Calculated properties

At the DFT (r2SCAN) level, Ca2CrOsO6 (R-3) shows a formation energy of -2.42 eV atom⁻¹. At the r²SCAN+D4 level, HfAsI (Pmmn) shows a formation energy of -0.99 eV atom⁻¹. According to r²SCAN+U, orthorhombic calcium titanium oxide (Pnma) has a formation energy of -3.46 eV atom⁻¹. In the lab, CaTiO3 (Pnma) shows a formation enthalpy of -1660.6 kJ/mol (298 K). At the DFT (r2SCAN) level, Ba2GaTaO6 (R-3m) shows a formation energy of -2.96 eV atom⁻¹. At the DFT (r2SCAN) level, LiAuZn (P3m1) shows a formation energy of -0.41 eV atom⁻¹. At the DFT-PBE level, GeSi2O6 (I-42m) shows a formation energy of -2.37 eV atom⁻¹. According to DFT (r2SCAN), Er3Ni2Al2Si2 (Pm) has a formation energy of -0.64 eV atom⁻¹. At the r²SCAN+rVV10 level, SeIBr2 (Imm2) shows a formation energy of 0.00 eV atom⁻¹. According to r²SCAN+rVV10, BaTlSn4 (P6/mmm) has a formation energy of -0.33 eV atom⁻¹. According to DFT (r2SCAN), CsScTe3 (P2_1/c) (NM calculation) has a formation energy of -1.10 eV atom⁻¹. According to rev-vdW-DF2, Rb2PtBr4 (P4/mmm) has a formation energy of -1.14 eV atom⁻¹. According to r²SCAN+rVV10, NaAlTe2 (I-4m2) has a formation energy of -0.73 eV atom⁻¹.